Calculations on Ca2Ge(PO4)2·2H2O in P-1 with r2SCAN yield an effective electron mass at 4° to the a direction of 1.0 mₑ, an effective electron mass at 12° to the [111] direction of 2.2 mₑ and an effective electron mass at 8° to the [01−1] direction of 7.2 mₑ.
Calculations on FeRaO3 in R3m with r²SCAN+U yield a conduction-band effective mass parallel to the ab plane of 3.1 mₑ.
Calculations on Au2Cs4O in C2/m with r2SCAN yield an effective electron mass at 4° to the [10−1] direction of 0.32 mₑ, a b-axis electron effective mass of 0.54 mₑ and an effective electron mass at 19° to the [101] direction of 1.1 mₑ.
With r²SCAN+rVV10, we obtain for InAgLa2Se5 in Cmc21 an electron mass parallel to the a-axis of 0.26 mₑ, an electron effective mass along c of 0.36 mₑ and a b-axis electron effective mass of 0.50 mₑ.
Calculations on SnCdRb2Te4 in I-42m with r²SCAN+rVV10 yield a conduction-band effective mass parallel to the ab plane of 0.35 mₑ and an electron effective mass along c of 0.37 mₑ.
With r2SCAN, we obtain for magnesium tungsten oxide (MgWO4) in I41/amd a conduction-band effective mass parallel to the ab plane of 2.1 mₑ and an electron effective mass along c of 1.4 mₑ.
With r²SCAN+rVV10, we obtain for BaSrAg2P2 in P-3m1 a conduction-band effective mass parallel to the ab plane of 0.57 mₑ and an electron effective mass along c of 9.3 mₑ.
Calculations on C30H34P2S2 in P1 with r²SCAN+rVV10 yield an effective electron mass at 15° to the a direction of 7.1 mₑ and an electron effective mass along a direction 19° from the reciprocal axis c* of 31 mₑ.
With r2SCAN, we obtain for magnesium acetylide (MgC2) in P42/mnm a conduction-band effective mass parallel to the ab plane of 0.33 mₑ and an electron effective mass along c of 1.3 mₑ.
Calculations on ScLi5O4 in P2/m with r2SCAN yield a b-axis electron effective mass of 0.62 mₑ, an effective electron mass at 9° to the [10−1] direction of 3.6 mₑ and an effective electron mass at 11° to the [101] direction of 7.4 mₑ.
Calculations on alpha-FeC2O4·2H2O with r²SCAN+U+rVV10 yield an effective electron mass at 8° to the [101] direction of 2.8 mₑ, a b-axis electron effective mass of 4.6 mₑ and an effective electron mass at 4° to the [10−1] direction of 5.7 mₑ.
With r²SCAN+rVV10, we obtain for In2Ca2S5 in P-3m1 a conduction-band effective mass parallel to the ab plane of 0.21 mₑ and an electron effective mass along c of 0.41 mₑ.
Calculations on MoPr3O7 in P212121 with r²SCAN+U yield a b-axis electron effective mass of 2.7 mₑ and an electron mass parallel to the a-axis of 33 mₑ.
With r2SCAN, we obtain for Ca2Tl2O5 in Cmc21 an electron effective mass along c of 0.28 mₑ, a b-axis electron effective mass of 0.41 mₑ and an electron mass parallel to the a-axis of 0.43 mₑ.
With r²SCAN+rVV10, we obtain for ScMnTlSe3 in Cmcm an electron effective mass along c of 1.3 mₑ, an electron mass parallel to the a-axis of 2.2 mₑ and a b-axis electron effective mass of 5.1 mₑ.
Calculations on CsZnCmS3 in Cmcm with r²SCAN+rVV10 yield an electron mass parallel to the a-axis of 0.61 mₑ, a b-axis electron effective mass of 2.4 mₑ and an electron effective mass along c of 2.5 mₑ.